Computed values

r2SCAN predicts that Nb₅Si₃ on Si(001), with segregated Pt has an areal energy density of the interface of 1.08 J m-2.